GaZnSr₂ [P4/mmm] | DFT (r2SCAN) | energy above the ground-state hull: 74 meV atom⁻¹ | atomization energy per atom: 2.26 eV/atom | total DOS at the Fermi energy: 0.65 per eV per atom | bare Sommerfeld coefficient: 6.12 mJ/(mol K²) | mass density: 4.40 g/cc
Ru₂GeAs [Pmc2₁] | DFT (r2SCAN) | energy above the ground-state hull: 18 meV atom⁻¹ | atomization energy per atom: 5.12 eV/atom | total DOS at the Fermi energy: 0.36 per eV per atom | bare Sommerfeld coefficient: 3.44 mJ/(mol K²) | mass density: 9.79 g/cc
ScY₂P₃ [P-3m1] | DFT (r2SCAN) | energy above the ground-state hull: 19 meV atom⁻¹ | atomization energy per atom: 5.53 eV/atom | total DOS at the Fermi energy: 0.09 per eV per atom | bare Sommerfeld coefficient: 1.20 mJ/(mol K²) | mass density: 4.06 g/cc
In₄Au₉ [P-43m] | DFT (r2SCAN) | energy above the ground-state hull: 23 meV atom⁻¹ | atomization energy per atom: 3.26 eV/atom | total DOS at the Fermi energy: 0.13 per eV per atom | bare Sommerfeld coefficient: 4.0 mJ/(mol K²) | mass density: 15.07 g/cc | energy of formation including the spin-orbit interaction: -0.149 eV/atom; vs measured: density 15.6 g/cm³ (Al4Cu9 type)